CsCl-type cobalt monosilicide / DFT-PBE / volume of the conventional unit cell: 21.52 Å³ / number of atoms in the cell: 2
Na2 S3 Se1 Ta2 (space group P3m1) / DFT-r2SCAN / volume of the conventional unit cell: 146.1 Å³ / number of formula units Z: 1
Ca1 F2 Hf1 O2 (space group R3m) / SevenNet-0 (machine-learned potential) / volume of the conventional unit cell (hexagonal axes, 18 atoms): 224.5 Å³
As1 Ba2 Br2 Cs1 (space group P$\bar{6}$m2) / PET-OMAD-S+D3(BJ) (machine-learned potential) / volume of the conventional unit cell: 226.5 Å³ / number of formula units Z: 1
Cd(OH)F·2H$_{2}$O (space group Cm) / r2SCAN+D4 / volume of the conventional unit cell (20 atoms): 186.0 Å³
Mg1 Se2 Zn1 (space group P3m1) / DFT (LDA) / volume of the conventional unit cell: 93.44 Å³ / number of formula units Z: 1
Ir1 Li1 Te2 (space group R$\bar{3}$m) / MACE-MPA-0 (machine-learned potential) / volume of the conventional unit cell (hexagonal axes): 284.4 Å³ / number of formula units Z: 3
Ca2 O8 Sn1 Ti2 (space group C2/m) / MACE-MPA-0+D3(BJ) (machine-learned potential) / volume of the conventional unit cell (Z = 2): 338.2 Å³ / volume per atom: 13.01 Å³
cubic elpasolite Cs$_{2}$KMnF$_{6}$ / HSEsol / volume of the conventional unit cell (Z = 4): 720.0 Å³
Ge2 La2 Mg1 (space group P4/mbm) / PET-OMat-S (machine-learned potential) / volume of the conventional unit cell: 261.9 Å³ / number of formula units Z: 2
Sr(ClO$_{3}$)$_{2}$ (strontium chlorate) (space group Fdd2) / DFT-r2SCAN / volume of the conventional unit cell (Z = 8): 1086 Å³ / volume per atom: 15.09 Å³
RbInSe2 (space group C2/m) / SevenNet-l3i5 (machine-learned potential) / volume of the conventional unit cell: 238.3 Å³ / number of formula units Z: 2
Mg1 Pd1 Pt1 Sn1 (space group Pmmm) / DFT-PBEsol / volume of the conventional unit cell (4 atoms): 66.40 Å³ / volume per atom: 16.60 Å³
AgCuSb (space group F-43m) / PET-OMat-S (machine-learned potential) / volume of the conventional unit cell (12 atoms): 239.6 Å³
As2 Ga3 N1 (space group P3m1) / PET-OMat-S (machine-learned potential) / volume of the conventional unit cell (Z = 1): 117.5 Å³
B4 C4 Li1 Th1 (space group P4/mnc) / DFT-r2SCAN / volume of the conventional unit cell (20 atoms): 209.6 Å³ / volume per atom: 10.48 Å³